Calculated properties

- Hf2BaSrO6 [P4/mmm]: SevenNet-0 (machine-learned potential) volume 14.5 Å³/atom
- PtScSr [P4/nmm]: r²SCAN shear modulus 13.1 GPa, Young's modulus 35.6 GPa, Poisson ratio 0.36, density 6.69 g/cm³, hydrostatic bulk modulus 38.4 GPa, universal anisotropy index 0.79